DFT results

We ran r2SCAN on GdZnTl (P63/mmc) and found that its unscreened intraband plasma energy is 4.04 eV, its minimum Drude plasma frequency over polarization directions is 3.47 eV, its lowest plasmon energy is 11.88 eV, its solar absorptance at zero transmittance is 45 %, its light transmittance τ_v of a 10 nm layer is 23 % and its width of the hyperbolic region is 0.00 eV.